crystal & space group & functional & remark & result \\
\hline
TaWRh6 & P4/mmm & PBEsol & - & cell volume 112.6 Å³; number of formula units Z 1; volume per atom 14.07 Å³ \\
Cs4(NH2)2S & P4/mbm & r2SCAN+rVV10 & - & cell volume 602.8 Å³; number of atoms in the cell 22; volume per atom 27.40 Å³ \\
ScMgIn & P-62m & r²SCAN & - & cell volume 205.4 Å³; number of formula units Z 3 \\
Mg3ZnO4 & Cmmm & PBEsol & - & cell volume 151.0 Å³; number of formula units Z 2 \\
Ta2RuNiSn2 & I-42d & PBEsol & - & cell volume (Z = 4) 440.5 Å³ \\
NbWIr2 & Pmmm & SevenNet-0 (machine-learned potential) & - & cell volume 62.62 Å³; number of formula units Z 1 \\
CdHg2Be2Te5 & R3m & PET-OMAD-S (machine-learned potential) & - & cell volume (hexagonal axes) 879.0 Å³; number of atoms in the cell 30 \\
Mg2PdSb & F-43m & r²SCAN & - & cell volume 313.9 Å³; number of atoms in the cell 16 \\
LaZn2GaAs & P4/nmm & PBEsol & - & cell volume 194.7 Å³; number of atoms in the cell 10; volume per atom 19.47 Å³ \\
Ta2In3 & P4/m & MACE-MPA-0 (machine-learned potential) & - & cell volume (10 atoms) 200.6 Å³ \\
CaIn2Te4 & I-4 & PBEsol & - & cell volume (Z = 2) 486.0 Å³ \\
Ti2GeC MAX phase & P63/mmc & r²SCAN & - & cell volume (Z = 2) 106.4 Å³ \\
SnSi3CGe3 & Cm & PET-OMat-S (machine-learned potential) & - & cell volume (16 atoms) 319.6 Å³; volume per atom 19.97 Å³ \\
Co3Ag3Cu3InPd2 & P3m1 & MACE-MPA-0 (machine-learned potential) & - & cell volume 195.2 Å³; number of atoms in the cell 12 \\
AlC2N & P2221 & PBEsol & - & cell volume (8 atoms) 64.51 Å³ \\
MgCo5Al4 & P4/mmm & r²SCAN & - & cell volume 117.2 Å³; number of atoms in the cell 10 \\
RbPaOCl4 & C2/m & r2SCAN+rVV10 & - & cell volume 376.2 Å³; number of formula units Z 2 \\
Ni2CuSn & Ama2 & PBEsol & - & cell volume 205.1 Å³; number of atoms in the cell 16 \\
SnGe7 & P-43m & r2SCAN+rVV10 & - & cell volume 192.3 Å³; number of formula units Z 1; volume per atom 24.04 Å³ \\
RuSnPb & Ima2 & LDA+SOC & - & cell volume 238.0 Å³; number of formula units Z 4 \\
NaZnBi6 & P3m1 & r²SCAN & - & cell volume 2585 Å³; number of formula units Z 10; volume per atom 32.31 Å³ \\
Ge2SbAlTe5 & P3m1 & rVV10 & - & cell volume 267.9 Å³; number of formula units Z 1 \\
BaIn2As2O7 & R32 & r²SCAN & - & cell volume (hexagonal axes) 724.3 Å³; number of atoms in the cell 36 \\
Nb5Mo4Pd & P4/mmm & rev-vdW-DF2 & - & cell volume (10 atoms) 166.3 Å³ \\
In4SiO8 & C2/m & r²SCAN & - & cell volume (26 atoms) 337.0 Å³ \\
MgAl2SnO6 & P-3m1 & rigid-ion Morse (force field) & doubtful: it relaxed to a cell whose proportions differ from the given one's by over 8% & cell volume (10 atoms) 105.4 Å³; volume per atom 10.54 Å³ \\
ZnAsS & Pnma & PBEsol & - & cell volume (12 atoms) 262.7 Å³ \\
LiAgIn2Se4 & I-4 & PBEsol & - & cell volume (16 atoms) 424.6 Å³ \\
Ca3Ag & Pm-3m & PET-OMat-S (machine-learned potential) & - & cell volume (4 atoms) 130.8 Å³ \\
Mn4W3O13 & P-43m & PBE & - & cell volume 629.2 Å³; number of formula units Z 1 \\
uranyl metavanadate (UV2O8) & Pnma & r²SCAN & - & cell volume 737.4 Å³; number of atoms in the cell 44; volume per atom 16.76 Å³ \\
LiNaAlGaS4 & I-4 & HSE06 & - & cell volume (16 atoms) 345.9 Å³ \\